DFT (r2SCAN) run on Zr2Ni/GaAs(100) interface finished: interface energy E_int = -0.06 J m⁻²
r²SCAN with HSE06 band edges run on GeHf3O8 (I-42m), interstitial Ge (remark: further charges may be stable) finished: emission FWHM at room temperature for hole capture in charge state -2 = 0.59 eV
DFT (r2SCAN) run on Cs2NpF8 (I4/mmm) finished: mean atomic volume = 25.3 A^3/atom
DFT (r2SCAN) run on VMo5Rh6 (Immm) finished: formation enthalpy = -0.22 eV per atom
DFT (r2SCAN) run on lutetium iron aluminum germanide (Lu2FeAl4Ge2) (I4/mmm) finished: electric field gradient V_zz at Lu = -0.35 ×10²¹ V/m², (V_xx − V_yy)/V_zz at the Lu site = 0.21, Lu NQCC (absolute value) = 29.2 MHz, position of the highest-frequency peak in the lutetium NQR spectrum = 6.22 MHz, electric field gradient V_zz at Fe = 4.22 ×10²¹ V/m², (V_xx − V_yy)/V_zz at the Fe site = 0.05
r²SCAN+rVV10 run on InLaPo2 (Amm2) finished: E above hull = 0.0 meV/atom, cohesive energy per atom = 4.04 eV per atom, density = 8.44 g/cm³, formation energy per atom including spin-orbit coupling = -1.009 eV per atom
r²SCAN+DMFT at 600 K with J = 0.25 eV run on rutile chromium dioxide, j: 0.25, double counting: following, bands: r2scan, kelvin: 600 finished: sensitivity of the electrical resistivity to a factor-of-ten decrease in the assumed scattering rate = 17 %, paramagnetic PF (DMFT, 600 K) = 0.3 μW/(cm K²), κ_e(600 K) from paramagnetic DMFT = 4.3 W/mK
DFT (r2SCAN) run on potassium gold oxide (KAu2O4) (I41/a) finished: density of electronic states at ε_F = 0.32 per eV per atom
DFT (r2SCAN) run on calcium platinum aluminum germanide (Ca3PtAl3Ge2) (P-62m) finished: superconducting Tc (mu* = 0.10) = 0.00 K, superconducting Tc (mu* = 0.16) = 0.00 K
DFT (r2SCAN) run on scandium tantalum carbide (Sc2TaC3) (C2/m) finished: calculated band gap with SOC = 0.00 eV
r²SCAN with HSE06 band edges run on Zr2Pt2GaBi (I-42d), Bi vacancy, in the growth that favours it most (remark: further charges may be stable) finished: defect formation energy of the 0 charge state for E_F at the valence band edge = 3.32 eV, defect formation energy of the -1 charge state for E_F at the valence band edge = 4.03 eV, defect formation energy of the -2 charge state for E_F at the valence band edge = 4.92 eV, defect formation energy of the -3 charge state for E_F at the valence band edge = 6.08 eV
DFT (r2SCAN) run on intermetallic Ce2IrIn8 (P4/mmm) finished: 5s orbital population per In atom (occupied states) = 1.1, occupied In 5s band center relative to the Fermi level = -5.49 eV, 5p orbital population per In atom (occupied states) = 1.9, occupied In 5p band center relative to the Fermi level = -2.94 eV
PBEsol+SOC run on MnSn2SbO8 (Cmmm) finished: DOS near E_F (about ±0.4 eV) = 0.142 states/eV per atom, maximum local spin moment = 3.613 Bohr magnetons, maximum magnitude of the site-projected orbital moment = 0.020 Bohr magnetons
hybrid DFT (HSE06) run on molybdenum chromium carbide (MoCrC) (P3m1), (11-20) slab, t_film = 5.9 Å (remark: doubtful) finished: vacuum work function = 4.09 eV
r²SCAN with HSE06 band edges run on interface between Tl3Hf and a-HfSiO4 (remark: a learned potential made the glass; doubtful) finished: p-type Schottky barrier height = 4.834 eV
r²SCAN+rVV10 run on calcium bismuth arsenide (Ca2BiAs2) (P4/mbm) finished: T_lum (film thickness 10 nm) = 30 %, spectral width of the indefinite-permittivity range = 0.39 eV, absorptive part ε_2 of the interband dielectric function averaged from 800 to 2500 nm = 29
a dielectric-dependent hybrid + SOC run on NaTaO3/La0.5Bi0.5AlO3 on Sr0.5Pb0.5GeO3(001) finished: VBO (NaTaO3 relative to La0.5Bi0.5AlO3) = -0.543 eV, calculated energy gap of NaTaO3 = 4.49 eV, calculated energy gap of La0.5Bi0.5AlO3 = 4.26 eV
hybrid DFT (HSE06) run on Hf2N2S (Immm), interstitial S (remark: further charges may be stable) finished: charge-state transition level (0/2-) referenced to the VBM = 2.08 eV, charge-state transition level (0/2-) under the CBM = 1.12 eV
r²SCAN with HSE06 band edges run on barium indium oxide (Ba3In4O9) (R32), O vacancy, crystallographic site 9d, x/a = 0.46, y/b = 0, z/c = 0 (remark: further charges may be stable; The perfect crystal gains by a distortion that a defect or a carrier set off in another calculation, so it is probably unstable at 0 K, and these numbers are for the undistorted form) finished: charge-state transition level (2+/+) referenced to the VBM = 2.65 eV, charge-state transition level (2+/+) under the CBM = 0.43 eV, charge-state transition level (+/0) referenced to the VBM = 2.69 eV, charge-state transition level (+/0) under the CBM = 0.39 eV
DFT (r2SCAN) run on intermetallic Rh3AgZn4 (P4/mmm) finished: 4d orbital population per Rh atom (occupied states) = 8.8, occupied Rh 4d band center relative to the Fermi level = -2.01 eV, 4d orbital population per Ag atom (occupied states) = 9.8, occupied Ag 4d band center relative to the Fermi level = -5.37 eV, 3d orbital population per Zn atom (occupied states) = 10, occupied Zn 3d band center relative to the Fermi level = -7.06 eV
DFT (r2SCAN) run on Sc6SeO12 (R-3) finished: one-dimensional r.m.s. amplitude of vibration of scandium atoms at 0 K = 0.041 Å, one-dimensional r.m.s. amplitude of vibration of selenium atoms at 0 K = 0.030 Å, one-dimensional r.m.s. amplitude of vibration of oxygen atoms at 0 K = 0.053 Å
DFT (r2SCAN) run on strontium rhodium palladium nitride (Sr2RhPdN) (P4/mmm) finished: Bader volume averaged over Sr sites = 18.6 Å³, Bader volume averaged over Rh sites = 24.6 Å³, Bader volume averaged over Pd sites = 33.4 Å³, Bader volume averaged over N sites = 12.8 Å³
DFT (r2SCAN) run on intermetallic Hf2ZrScNb4 (Cmm2), Cmm2 site ordering, fraction of unlike pairs = 0% finished: mean atomic volume = 20.4 A^3/atom
r²SCAN+rVV10 run on As2TeSeI2 (Pm) finished: electron effective mass = 0.30 m0